Simulation summary

Within r2SCAN+rVV10, Cl2I4ReTl2 [C2/m, no. 12] is found to have a hole effective mass at 21° from [101] of 1.4 mₑ, a m*h,b of 1.5 mₑ and a hole effective mass at 16° from [10−1] of 1.6 mₑ.

Within r²SCAN, ordered Mg0.5Cd0.5S [P1, no. 1] is found to have a mh at 6° to [100] of 0.59 mₑ, a hole eff. mass (7° from c) of 4.6 mₑ and an effective hole mass at 4 degrees from the direction perpendicular to the a–c plane of 13 mₑ.

Within r2SCAN+rVV10, cisplatin (Cl2H6N2Pt) is found to have a hole effective mass along [001] of 0.31 mₑ.

Within r2SCAN+rVV10, Mo2Se4Te2W [P3m1, no. 156] is found to have a hole effective mass in the ab plane of 0.73 mₑ.

ISSb [Pnma, no. 62] was studied in r2SCAN+rVV10, where its hole effective mass along [001] equals 0.71 mₑ, its m*h,b equals 0.84 mₑ and its effective hole mass parallel to a equals 1.4 mₑ.

Within r2SCAN+rVV10, Tl4TmBi3S8 [R-3m] is found to have a hole effective mass in the ab plane of 0.33 mₑ and a hole effective mass along [001] of 0.48 mₑ.

Within r²SCAN, alpha-BaF6Zr is found to have a m*h,b of 7.7 mₑ, a hole mass 12° off the bc-plane normal of 9.4 mₑ and a hole eff. mass (12° from c) of 22 mₑ.

Within r2SCAN+rVV10, SrPa2S6 [P-31m] is found to have a hole effective mass in the ab plane of 3.2 mₑ and a hole effective mass along [001] of 1.1 mₑ.

LaNaO8Ru2 [P1, no. 1] was studied in r²SCAN, where its hole effective mass at 8° from [111] equals 11 mₑ, its hole effective mass at 19° from [10−1] equals 14 mₑ and its hole effective mass at 15° from [1−11] equals 27 mₑ.

Within r²SCAN, BiCuO2 [R-3m] is found to have a hole effective mass in the ab plane of 2.4 mₑ and a hole effective mass along [001] of 0.78 mₑ.

AsRbSr [P4/nmm, no. 129] was studied in r2SCAN+rVV10, where its hole effective mass in the ab plane equals 1.4 mₑ and its hole effective mass along [001] equals 0.87 mₑ.

Within r2SCAN+rVV10, Au2CdAt4 [I-42m] is found to have a hole effective mass in the ab plane of 0.61 mₑ and a hole effective mass along [001] of 0.82 mₑ.

Within r2SCAN+U, Na2Mn3Cl8 [C2/m] is found to have a hole eff. mass (7° from c) of 7.6 mₑ, a hole mass 7° off the bc-plane normal of 23 mₑ and a m*h,b of 30 mₑ.

Within r2SCAN+rVV10, Ba5Cd2O2Sb4 [C2/m, no. 12] is found to have a m*h,b of 0.13 mₑ, a mh at 12° to the (001) plane normal of 0.72 mₑ and a mh at 12° to [100] of 3.2 mₑ.

BaO8Si3Zn [P-1, no. 2] was studied in r²SCAN, where its hole effective mass at 5° from [111] equals 5.9 mₑ and its hole effective mass at 18° from [1−10] equals 25 mₑ.

Within r2SCAN+U, FeNpO6Pb [P-31c, no. 163] is found to have a hole effective mass in the ab plane of 3.7 mₑ and a hole effective mass along [001] of 1.5 mₑ.

Ba3MgO8Si2 [P-3, no. 147] was studied in r²SCAN, where its hole effective mass in the ab plane equals 18 mₑ and its hole effective mass along [001] equals 2.2 mₑ.

Ge2InLiO6 [C2/c, no. 15] was studied in r²SCAN, where its m*h (∥ [10−1]) equals 1.4 mₑ, its m*h,b equals 4.2 mₑ and its mh at 23° to the (001) plane normal equals 8.4 mₑ.

Within r2SCAN+U, BeF4V [Cmcm, no. 63] is found to have a m*h,b of 29 mₑ and a hole effective mass along [001] of 48 mₑ.

Within r2SCAN+U+rVV10, K3Na3MnCl8 [R-3m] is found to have a hole effective mass in the ab plane of 6.0 mₑ and a hole effective mass along [001] of 15 mₑ.

ordered Cs0.5Rb1.5KSb [P3m1, no. 156] was studied in r2SCAN+rVV10, where its hole effective mass in the ab plane equals 2.8 mₑ and its hole effective mass along [001] equals 3.4 mₑ.

Ba2ClCsS4Sn [I4/mcm, no. 140] was studied in r2SCAN+rVV10, where its hole effective mass in the ab plane equals 2.6 mₑ and its hole effective mass along [001] equals 0.94 mₑ.

Gd2S5Sn [Pbam, no. 55] was studied in r²SCAN, where its effective hole mass parallel to a equals 0.60 mₑ, its hole effective mass along [001] equals 1.5 mₑ and its m*h,b equals 1.5 mₑ.

Within r2SCAN+U, FeKNa2O3 [Pnma, no. 62] is found to have a hole effective mass along [001] of 5.8 mₑ, a m*h,b of 11 mₑ and an effective hole mass parallel to a of 15 mₑ.

Within r2SCAN+rVV10, C11H10N2O3 [P21/m, no. 11] is found to have a m*h,b of 25 mₑ and a hole mass 29° off the bc-plane normal of 30 mₑ.

Tl2UI4Br2 [C2/m] was studied in r2SCAN+U, where its m*h,b equals 1.9 mₑ, its hole eff. mass (5° from c) equals 3.9 mₑ and its hole mass 5° off the bc-plane normal equals 9.3 mₑ.

Within r2SCAN+rVV10, K2NpSe6Y2 [C2/m, no. 12] is found to have an effective hole mass parallel to a of 3.0 mₑ and a m*h,b of 11 mₑ.

KNbOBr4 [C2] was studied in r2SCAN+rVV10, where its hole eff. mass (6° from c) equals 1.3 mₑ, its hole mass 6° off the bc-plane normal equals 6.5 mₑ and its m*h,b equals 12 mₑ.

FeO4V [P-1, no. 2] was studied in r2SCAN+U+rVV10, where its mh at 20° to the (001) plane normal equals 2.0 mₑ, its hole effective mass at 14° from [1−10] equals 5.0 mₑ and its hole effective mass at 15° from [110] equals 11 mₑ.

Within r²SCAN, Na2SbB3O8 [P21/c] is found to have a mh at 25° to [100] of 14 mₑ, a hole effective mass at 7° from [101] of 17 mₑ and a m*h,b of 32 mₑ.

BaNaSbSe3 [P21/c, no. 14] was studied in r2SCAN+rVV10, where its mh at 5° to [100] equals 1.8 mₑ, its m*h,b equals 2.1 mₑ and its mh at 5° to the (001) plane normal equals 2.9 mₑ.

Cl8KLaPb2 [Pmmm, no. 47] was studied in r2SCAN+rVV10, where its m*h,b equals 1.4 mₑ, its effective hole mass parallel to a equals 1.5 mₑ and its hole effective mass along [001] equals 1.9 mₑ.